* C₁₂H₁₈N₈O₆ (P-1, no. 2): r²SCAN+rVV10 shifted to the HSE06 gap lowest photon energy with direct absorption coefficient α_dir ≥ 1 μm⁻¹ 3.99 eV, computed absorption edge offset above Eg 0.01 eV, lowest photon energy with direct absorption coefficient α_dir ≥ 10 μm⁻¹ 4.04 eV, direct optical absorption coefficient α at λ = 589 nm 0.00 per μm, photovoltaic efficiency limit of a 0.5 μm film from direct optical transitions 0.0 %
* BaMg₂N₂ (P-3m1, no. 164), at 3 GPa: DFT (r2SCAN) min. optical phonon freq. at Γ (imag. as negative) 85.70 cm-1, lattice thermal conductivity (κxx + κyy + κzz)/3 at room temperature 7.527 W m⁻¹ K⁻¹, κph(300 K) perpendicular to the c axis 8.840 W m⁻¹ K⁻¹, lattice thermal conductivity κL along c at room temperature 4.899 W m⁻¹ K⁻¹, directionally averaged lattice thermal conductivity at room temperature without isotope scattering 7.648 W m⁻¹ K⁻¹
* AgAl₃Sc₃Sn₂ (P-62m, no. 189): DFT (r2SCAN) interband part of Im ε(ω) at a photon energy of 0.5 eV 29, interband part of Im ε(ω) at a photon energy of 0.75 eV 23, interband part of Im ε(ω) at a photon energy of 1 eV 32, interband part of Im ε(ω) at a photon energy of 1.25 eV 32, interband part of Im ε(ω) at a photon energy of 1.5 eV 32, interband part of Im ε(ω) at a photon energy of 2 eV 24
* Ba₂O₂SeTeZn₂ (P3m1, no. 156), hole transport: HSE06 + SOC thermoelectric power at 600 K and a carrier density of 1e+18 cm⁻³ 483 uV/K, thermoelectric power at 600 K and a carrier density of 1e+19 cm⁻³ 285 uV/K, thermoelectric power at 600 K and a carrier density of 1e+20 cm⁻³ 98 uV/K
* CdN₃₁Pm₃₁S (Cm, no. 8): HSEsol heat of formation -1.6 eV atom⁻¹
* V3O5 (C2/c): r²SCAN+U heat of formation -2.4 eV atom⁻¹; vs lab value: V3O5 (P2/c): formation enthalpy = -465 kcal/mol (298 K)
* MgSe₂Zn (I-42d, no. 122), F incorporated on the Se sublattice, at the chemical potential limit most favorable to the defect: r²SCAN+rVV10 with HSE06 band edges defect formation energy ΔHD,q (q = +1, EF = EV) -0.25 eV, defect formation energy ΔHD,q (q = 0, EF = EV) 2.49 eV, defect formation energy ΔHD,q (q = -1, EF = EV) 4.33 eV
* INSr₂ (R-3m, no. 166), hole transport: r²SCAN + SOC (remark: The holes are so heavy that they may hop rather than move in bands, which the calculation assumes) (PF/τ)_max (300 K) 16 ×10¹⁰ W/(m K² s), (PF/τ)_max (600 K) 22 ×10¹⁰ W/(m K² s), (PF/τ)_max (900 K) 25 ×10¹⁰ W/(m K² s)
* Ag₂Se₂SnTe (Cmc2₁, no. 36), hole transport: HSE06 + SOC thermoelectric power at room temperature and a carrier density of 1e+18 cm⁻³ 444 uV/K, thermoelectric power at room temperature and a carrier density of 1e+19 cm⁻³ 259 uV/K, thermoelectric power at room temperature and a carrier density of 1e+20 cm⁻³ 117 uV/K, thermoelectric power at room temperature and a carrier density of 1e+21 cm⁻³ 41 uV/K
* Sc2GeO5 (C2/c), electrons: r²SCAN + SOC thermoelectric power at 600 K and a carrier density of 1e+18 cm⁻³ -634 uV/K, thermoelectric power at 600 K and a carrier density of 1e+19 cm⁻³ -436 uV/K, thermoelectric power at 600 K and a carrier density of 1e+20 cm⁻³ -246 uV/K
* BiCaMg (I4/mmm, no. 139): r²SCAN+rVV10 interband part of Im ε(ω) at a photon energy of 3 eV 20, interband part of Im ε(ω) at a photon energy of 5 eV 7.8
* AlRh₂Ta (P4/mmm, no. 123): DFT (r2SCAN) (remark: metallic, and in good metals electrons carry most of the heat) ratio of bulk modulus to shear modulus 2.01, vl 5.75 km/s, transverse wave speed cT 3.15 km/s, mean acoustic wave velocity 3.51 km/s, Debye temperature θD 429 K, minimum lattice thermal conductivity κ_min 1.1 W m⁻¹ K⁻¹
* MgCr4S8 (R3m): DFT (r2SCAN) average QTAIM atomic volume of Mg 5.4 Å³, average QTAIM atomic volume of Cr 9.4 Å³, average QTAIM atomic volume of S 24.4 Å³
* ThNF (R-3m): r²SCAN+rVV10 volumetric mass density 9.43 g/cm^3, energy above the lowest-energy combination of other phases -117 meV atom⁻¹, cohesive energy (E_coh) 7.19 eV atom⁻¹
* AuIRb₂ (Cmcm, no. 63): PET-MAD-S 1.6 (machine-learned potential) min. optical phonon freq. at Γ (imag. as negative) 20.69 cm-1
* AgCoS₂ (P6₃/mmc, no. 194): DFT (r2SCAN) Ag-site Vzz -20.4 ×10²¹ V/m², silver electric field gradient (EFG) asymmetry parameter 0.00, Co-site Vzz 3.47 ×10²¹ V/m², cobalt electric field gradient (EFG) asymmetry parameter 0.00, magnitude of the Co quadrupole coupling constant 35.3 MHz, highest nuclear quadrupole resonance frequency of cobalt 7.56 MHz
* Ba₃O₆W (C2/m, no. 12): DFT (r2SCAN) heat of formation -2.9 eV atom⁻¹
* AgAsY (P-6m2, no. 187): PET-OMat-S (machine-learned potential) heat of formation -0.7 eV atom⁻¹
* CaF₆NiSr (P-31c, no. 163): r²SCAN+U mean Ni spin moment together with the spin it induces in its surroundings 2 μB
* I₆Rb₂Si (Fm-3m, no. 225): hybrid DFT (HSE06) computed minimum direct energy gap 0.67 eV
* Al₃CaRh₂ (Cmcm, no. 63): DFT (r2SCAN) elastic stiffness C11 104 GPa, elastic stiffness C12 80.3 GPa, elastic stiffness C13 46.6 GPa, elastic stiffness C22 169 GPa, elastic stiffness C23 77.2 GPa, elastic stiffness C33 257 GPa
* cubic Laves phase GdNi₂: PBEsol+U electronic DOS in a window of about ±0.2 eV centered on the Fermi energy 0.470 states/eV per atom, highest spin magnetic moment among all atomic sites 6.918 μB
* AlNi₂Pt₆ (C2/m, no. 12): DFT (r2SCAN) Ni 3d PDOS per atom integrated over occupied states 8.7, DOS-weighted average of E − EF over occupied Ni 3d states -2.13 eV, Pt 5d PDOS per atom integrated over occupied states 9.0, DOS-weighted average of E − EF over occupied Pt 5d states -3.61 eV, Al 3p PDOS per atom integrated over occupied states 2.3, DOS-weighted average of E − EF over occupied Al 3p states -4.80 eV
* Ca7H12Cl2 (P-6): r²SCAN shifted to the HSE06 gap n(0) 1.92, ε∞ 3.70, refractive index at a wavelength of 589 nm 1.98, optical anisotropy Δn in the long-wavelength limit 0.021, birefringence at 589 nm 0.027, νd 24